PBEsol gives MoMn4 (#87) a bulk modulus of 261 GPa. r2SCAN predicts that Ag7Au2 (#162) has a bulk modulus of 114 GPa.